Calculations on TlAg2ScF6 in R-3 with r2SCAN meta-GGA yield an in-plane (ab) hole effective mass of 37 mₑ.
Calculations on K2Cu3As4O12 in #12 with r2SCAN meta-GGA yield a hole effective mass along b of 1.9 mₑ, a hole eff. mass (7° from a) of 10 mₑ and a hole mass 7° off the ab-plane normal of 31 mₑ.
Calculations on lithium hexahydroxyplatinate in #147 with r2SCAN+rVV10 yield an in-plane (ab) hole effective mass of 4.8 mₑ and a hole effective mass along the c axis of 2.2 mₑ.
Calculations on Sr2ErCu2GaO7 in Ima2 with r2SCAN meta-GGA yield a hole effective mass along b of 0.33 mₑ and a hole effective mass along the c axis of 0.49 mₑ.
Calculations on InVO4 in C2/m with r2SCAN meta-GGA yield a hole effective mass along b of 1.4 mₑ, a hole eff. mass (17° from a) of 4.6 mₑ and a hole mass 17° off the ab-plane normal of 11 mₑ.
Calculations on Sr3La3Zn2RuO12 in #8 with r2SCAN meta-GGA yield a hole effective mass along b of 0.48 mₑ and a hole effective mass perpendicular to the ab plane of 0.63 mₑ.
Calculations on stillwellite-type barium borophosphate with r2SCAN meta-GGA yield an in-plane (ab) hole effective mass of 5.4 mₑ and a hole effective mass along the c axis of 0.98 mₑ.
Calculations on KAgNpTe3 in #63 with r2SCAN+rVV10 yield a hole mass along the a-axis of 0.78 mₑ, a hole effective mass along the c axis of 2.2 mₑ and a hole effective mass along b of 27 mₑ.
Calculations on BaCd(SO4)2 in #12 with r2SCAN meta-GGA yield a hole effective mass along b of 2.2 mₑ, an effective hole mass along a direction tilted 5° from the normal to the b–c plane of 6.7 mₑ and a hole effective mass at 5° from the c axis of 12 mₑ.
With r2SCAN+rVV10, we obtain for Cs2La2CeSe6 in #12 a hole eff. mass (14° from a) of 1.3 mₑ, a hole effective mass along b of 1.7 mₑ and a hole mass 14° off the ab-plane normal of 5.0 mₑ.
With r2SCAN meta-GGA, we obtain for Rb3Ca2NpO6 in #12 a hole mass along an axis tilted 10° from [101] of 14 mₑ and a hole mass along an axis tilted 4° from [10−1] of 21 mₑ.
With r2SCAN meta-GGA, we obtain for Bi4(Te2O10)(IO3)2Cl2 in #9 a hole effective mass along the c axis of 2.5 mₑ and a hole effective mass along b of 23 mₑ.
Calculations on TlFe(CO3)2 in R-3 with r2SCAN+U yield an in-plane (ab) hole effective mass of 3.7 mₑ and a hole effective mass along the c axis of 5.6 mₑ.
With r2SCAN meta-GGA, we obtain for Rb4BaSi3O9 in Ama2 a hole mass along the a-axis of 16 mₑ.
Calculations on Na3As in P63cm with r2SCAN meta-GGA yield an in-plane (ab) hole effective mass of 1.4 mₑ and a hole effective mass along the c axis of 5.0 mₑ.
With r2SCAN+U, we obtain for La2NiOsO6 in #148 an in-plane (ab) hole effective mass of 11 mₑ and a hole effective mass along the c axis of 2.7 mₑ.